DFT results

compound  symmetry  method  density of states at the Fermi level with spin-orbit coupling [per eV per atom]  cohesive energy with SOC [eV/atom]
Ca6Rh2Pt intermetallic  Immm  r2SCAN  0.57  3.55